We ran PBEsol on AgInGeSe4 (space group I-4) (+1.5% uniaxial strain along [001], other dimensions held) (remark: without LO-TO splitting) and found that its top zone-centre optical mode is 268 cm^-1.
When SiN0.235 glass (2.513 g/cm3) is calculated with r2SCAN+rVV10 (remark: a learned potential made the glass), the Cahill-Pohl lower limit to the thermal conductivity at room temperature is 1.2 W m⁻¹ K⁻¹, the high-temperature minimum thermal conductivity (Cahill model) is 1.5 W m⁻¹ K⁻¹, the v_L is 8.13 km s⁻¹ and the shear wave velocity is 4.64 km s⁻¹.
When wurtzite GaN (space group P6_3mc) (+2% (10-10) biaxial strain) is calculated with WC, the frequency of the lowest Γ-point optical mode (negative values denote imaginary frequencies) is 132.7 cm^-1.
When the As vacancy (VAs) in monoclinic Zn2Sn2As3N (space group C2) (lattice site 2a (0 0.73 0), host decomposition products as atomic reservoirs) is calculated with r2SCAN with HSE06 band edges (remark: further charges may be stable), the E_form at the VBM (q = +1) is 0.56 eV.
When CrTeSe4 (space group C2/m) (at 600 K) is calculated with r2SCAN+rVV10, the lattice thermal conductivity along the a axis within a single 100 nm grain is 1.2 W m⁻¹ K⁻¹, the grain-interior phonon thermal conductivity parallel to b at 100 nm grain size is 4.9 W m⁻¹ K⁻¹ and the intragranular κ_lat along the c axis (grain size 100 nm) is 3.8 W m⁻¹ K⁻¹.
We ran r²SCAN on Ba2Ta15O32 (space group R-3) and found that its average second-order on-site IFC of Ba atoms is 50 N/m, its average second-order on-site IFC of Ta atoms is 441 N/m and its average second-order on-site IFC of O atoms is 216 N/m.
We ran r²SCAN on NaSb(CO3)(SO4) (space group P21) and found that its E_hull is 54 meV atom⁻¹, its atomisation energy per atom is 4.63 eV per atom, its density ρ is 2.76 g/cm³ and its SOC-corrected formation energy is -1.527 eV per atom.
We ran isotropic Eliashberg theory in r2SCAN on rhombohedral La2PSe (space group R-3m) and found that its superconducting transition temperature from isotropic Eliashberg theory is 0.0 K.
We ran r2SCAN+rVV10 on hexagonal CsPbBSe3 (space group P6_3/mmc) and found that its total magnetic moment per atom is 0.00 μB per atom.
When rhombohedral Sc4Co3 (space group R-3m) is calculated with AM05, the calculated E_gap is 0.00 eV.
When orthorhombic MgRh6Ga5 (space group Immm) is calculated with r²SCAN, the volume-normalized absorption cross section of a small nanosphere in water (400–700 nm) is 15 μm²/μm³ and the volume-normalized absorption cross section of a small nanosphere in water (700–1350 nm) is 6.3 μm²/μm³.
We ran PBEsol on Ruddlesden-Popper Ba2ZrO4 (under an applied pressure of 9 GPa) (remark: without LO-TO splitting) and found that its top zone-centre optical mode is 597 cm^-1.
We ran rev-vdW-DF2 on orthorhombic TiNiGe (space group Pnma) (-0.75% (001) biaxial strain) and found that its elastic strain energy is 1.398 meV atom⁻¹ and its avg. in-plane stress (+ = tension) is -2.063 GPa.
When C on the O site (CO) in α-PbO2-type GeO2 is calculated with r2SCAN with HSE06 band edges (remark: further charges may be stable), the transition level ε(0/+1) measured from the VBM is 2.28 eV, the transition level ε(0/+1) measured down from the CBM is 1.70 eV, the transition level ε(−1/0) measured from the VBM is 3.08 eV and the transition level ε(−1/0) measured down from the CBM is 0.89 eV.
We ran r2SCAN+rVV10 on the 121Sb Mössbauer spectrum of rock-salt NpSb and found that its antimony isomer shift referenced to InSb is 1.29 mm/s.
We ran r2SCAN shifted to the HSE06 gap on monoclinic In2P2O7 (space group P2_1/c) and found that its refractive index in the long-wavelength limit is 1.76, its high-frequency relative permittivity is 3.11, its refractive index at 589 nm is 1.80, its long-wavelength birefringence is 0.003, its optical birefringence at 589 nm is 0.004 and its Abbe number is 30.
When Ca2Nb2O7 (space group C2/m) is calculated with PBEsol (remark: doubtful), the average linear thermal expansion coefficient at room temperature is 2.849 10⁻⁶/K.
We ran r²SCAN on tetragonal Y5SnGe2 (space group I4/mcm) and found that its Y 4d contribution to N(E_F) in states per eV per Y atom is 0.87, its Sn 5s contribution to N(E_F) in states per eV per Sn atom is 0.008, its Sn 5p contribution to N(E_F) in states per eV per Sn atom is 0.082, its Ge 4s contribution to N(E_F) in states per eV per Ge atom is 0.010 and its Ge 4p contribution to N(E_F) in states per eV per Ge atom is 0.16.
When a (110)-oriented surface of tetragonal Ti4TaN4 (space group I4/m) (TiN-terminated, with TiN and TiN beneath) is calculated with r²SCAN, the work function Φ is 2.72 eV.
When Th4PdAg (space group I422) is calculated with r²SCAN, the density ρ is 11.59 g/cm³, the decomposition energy ΔE_d (compound minus competing phases) is 18 meV atom⁻¹, the atomisation energy per atom is 5.40 eV per atom and the DOS at the Fermi level is 1.01 per eV per atom.
When MgCrNi6 (space group P4/mmm) is calculated with r²SCAN, the real part of the relative permittivity at 633 nm is -20 and the imaginary permittivity ε″ at 633 nm is 37.
We ran HSE06 on tetragonal ZrNbTi2V2Ru2 (space group P-4m2) and found that its calculated E_gap is 0.00 eV.
We ran r²SCAN on orthorhombic GaSn5 (space group Cmmm) and found that its imaginary dielectric function ε_2 (interband only) at 0.5 eV is 121, its imaginary dielectric function ε_2 (interband only) at 0.75 eV is 55, its imaginary dielectric function ε_2 (interband only) at 1 eV is 32, its imaginary dielectric function ε_2 (interband only) at 1.25 eV is 25, its imaginary dielectric function ε_2 (interband only) at 1.5 eV is 29 and its imaginary dielectric function ε_2 (interband only) at 2 eV is 28.
We ran r²SCAN on orthorhombic La3Mg3In8 (space group Immm) and found that its real part of the relative permittivity at 633 nm is -2.4 and its imaginary permittivity ε″ at 633 nm is 28.